DFT results

r²SCAN gives Cu2Se3Si (space group Cmc21, no. 36) an EFG Vzz (Cu) of 2.58 ×10²¹ V/m², an EFG asymmetry (Cu) of 0.21, a Cu quadrupolar coupling magnitude of 13.7 MHz, a highest Cu NQR frequency of 6.92 MHz, an EFG Vzz (Si) of -2.98 ×10²¹ V/m² and an EFG asymmetry (Si) of 0.76.
r²SCAN gives CuPtSi2Y (space group P4/nmm, no. 129) an EFG Vzz (Y) of 4.55 ×10²¹ V/m², an EFG asymmetry (Y) of 0.00, an EFG Vzz (Cu) of -2.30 ×10²¹ V/m², an EFG asymmetry (Cu) of 0.00, a Cu quadrupolar coupling magnitude of 12.2 MHz and a highest Cu NQR frequency of 6.12 MHz.
r²SCAN gives CrNiPtV (space group Pmmm, no. 47) an EFG Vzz (V) of 2.16 ×10²¹ V/m², an EFG asymmetry (V) of 0.58, a V quadrupolar coupling magnitude of 2.72 MHz, a highest V NQR frequency of 0.562 MHz, an EFG Vzz (Cr) of 1.34 ×10²¹ V/m² and an EFG asymmetry (Cr) of 0.51.
r²SCAN+rVV10 gives Ba2(ClO2)4·7H2O (space group C2/c, no. 15) an EFG Vzz (Ba) of -4.20 ×10²¹ V/m², an EFG asymmetry (Ba) of 0.59, a Ba quadrupolar coupling magnitude of 24.0 MHz and a highest Ba NQR frequency of 12.7 MHz.
r²SCAN predicts that Hf3NRh (space group Cmcm, no. 63) has an EFG Vzz (Rh) of 13.4 ×10²¹ V/m², an EFG asymmetry (Rh) of 0.52, an EFG Vzz (N) of -0.51 ×10²¹ V/m², an EFG asymmetry (N) of 0.08, a N quadrupolar coupling magnitude of 0.251 MHz and a highest N NQR frequency of 0.193 MHz.
r²SCAN predicts that IrMoNb6 (space group Amm2, no. 38) has an EFG Vzz (Mo) of -5.05 ×10²¹ V/m², an EFG asymmetry (Mo) of 0.10, a Mo quadrupolar coupling magnitude of 2.69 MHz and a highest Mo NQR frequency of 0.804 MHz.
r²SCAN gives CuGa6Ru5 (space group Immm, no. 71) an EFG Vzz (Cu) of -1.46 ×10²¹ V/m², an EFG asymmetry (Cu) of 0.53, a Cu quadrupolar coupling magnitude of 7.78 MHz and a highest Cu NQR frequency of 4.07 MHz.
r²SCAN gives Al3CuPd2Zn3 (space group P-62m, no. 189) an EFG Vzz (Pd) of -1.70 ×10²¹ V/m², an EFG asymmetry (Pd) of 0.00, a Pd quadrupolar coupling magnitude of 27.1 MHz, a highest Pd NQR frequency of 8.14 MHz, an EFG Vzz (Cu) of 2.30 ×10²¹ V/m² and an EFG asymmetry (Cu) of 0.00.